Computed values

When Cu4AgBi (F-43m) is calculated with DFT (r2SCAN), the reflection dip wavelength λ$_{dip}$ is 460 nm and the reflectance R(λ$_{dip}$) is 55 %.
When RbCuPtSe$_{3}$ (P2$_{1}$/m, #11) is calculated with r2SCAN+rVV10, the reflection dip wavelength λ$_{dip}$ is 490 nm and the reflectance R(λ$_{dip}$) is 26 %.
We ran DFT (r2SCAN) on Rh$_{5}$Pd (Cmmm, #65) and found that its reflection dip wavelength λ$_{dip}$ is 420 nm and its reflectance R(λ$_{dip}$) is 76 %.
When Sr$_{3}$ZnIn (Cmcm, #63) is calculated with DFT (r2SCAN), the reflection dip wavelength λ$_{dip}$ is 510 nm and the reflectance R(λ$_{dip}$) is 50 %.
When ScAu2Zn3 (P6/mmm) is calculated with DFT (r2SCAN), the reflection dip wavelength λ$_{dip}$ is 490 nm and the reflectance R(λ$_{dip}$) is 46 %.
When Cu$_{2}$Ga$_{3}$Al (P-4m2, #115) is calculated with DFT (r2SCAN), the reflection dip wavelength λ$_{dip}$ is 620 nm and the reflectance R(λ$_{dip}$) is 47 %.
We ran r2SCAN+rVV10 on LaSbS (P4/nmm, #129) and found that its reflection dip wavelength λ$_{dip}$ is 440 nm and its reflectance R(λ$_{dip}$) is 28 %.
When Mg$_{10}$AuBi$_{4}$ (I4/m, #87) is calculated with r2SCAN+rVV10, the reflection dip wavelength λ$_{dip}$ is 430 nm and the reflectance R(λ$_{dip}$) is 41 %.
We ran DFT (r2SCAN) on Rh$_{5}$Ga$_{4}$Al (P4/mmm, #123) and found that its reflection dip wavelength λ$_{dip}$ is 620 nm and its reflectance R(λ$_{dip}$) is 42 %.
We ran r2SCAN+rVV10 on H2ICl2 (C2/c) and found that its reflection dip wavelength λ$_{dip}$ is 590 nm and its reflectance R(λ$_{dip}$) is 4 %.
When Tl (Im-3m, #229) is calculated with DFT (r2SCAN), the reflection dip wavelength λ$_{dip}$ is 600 nm and the reflectance R(λ$_{dip}$) is 72 %.
When CsCl-type NpAs is calculated with DFT (r2SCAN), the reflection dip wavelength λ$_{dip}$ is 390 nm and the reflectance R(λ$_{dip}$) is 39 %.
We ran DFT (r2SCAN) on BaMg$_{2}$Sn$_{2}$ (I4/mmm, #139) and found that its reflection dip wavelength λ$_{dip}$ is 390 nm and its reflectance R(λ$_{dip}$) is 49 %.
We ran DFT (r2SCAN) on Ti2Pt3Cu2 (C2/m) and found that its reflection dip wavelength λ$_{dip}$ is 610 nm and its reflectance R(λ$_{dip}$) is 51 %.
We ran DFT (r2SCAN) on PdRuTe$_{4}$ (P2$_{1}$/c, #14) and found that its reflection dip wavelength λ$_{dip}$ is 450 nm and its reflectance R(λ$_{dip}$) is 47 %.
We ran DFT (r2SCAN) on FeCo$_{3}$ (P4/nmm, #129) and found that its reflection dip wavelength λ$_{dip}$ is 560 nm and its reflectance R(λ$_{dip}$) is 48 %.
When Y$_{2}$ScCuAl$_{3}$Ge$_{2}$ (Amm2, #38) is calculated with DFT (r2SCAN), the reflection dip wavelength λ$_{dip}$ is 410 nm and the reflectance R(λ$_{dip}$) is 49 %.
When YPd$_{2}$Sn$_{2}$ (I4/mmm, #139) is calculated with DFT (r2SCAN), the reflection dip wavelength λ$_{dip}$ is 460 nm and the reflectance R(λ$_{dip}$) is 37 %.
When CrFe$_{4}$Co (P4/mmm, #123) is calculated with DFT (r2SCAN), the reflection dip wavelength λ$_{dip}$ is 520 nm and the reflectance R(λ$_{dip}$) is 53 %.
When ZrPtZn$_{2}$ (F-43m, #216) is calculated with DFT (r2SCAN), the reflection dip wavelength λ$_{dip}$ is 400 nm and the reflectance R(λ$_{dip}$) is 42 %.
When MgAgGa (P-6m2, #187) is calculated with DFT (r2SCAN), the reflection dip wavelength λ$_{dip}$ is 710 nm and the reflectance R(λ$_{dip}$) is 58 %.
We ran DFT (r2SCAN) on Li$_{2}$AgZnF$_{8}$ (Cmmm, #65) and found that its reflection dip wavelength λ$_{dip}$ is 480 nm and its reflectance R(λ$_{dip}$) is 10 %.
When BaAlSn$_{2}$ (Cmcm, #63) is calculated with DFT (r2SCAN), the reflection dip wavelength λ$_{dip}$ is 630 nm and the reflectance R(λ$_{dip}$) is 48 %.
When Ca2Rh3ZnAs4 (P-4m2) is calculated with DFT (r2SCAN), the reflection dip wavelength λ$_{dip}$ is 430 nm and the reflectance R(λ$_{dip}$) is 30 %.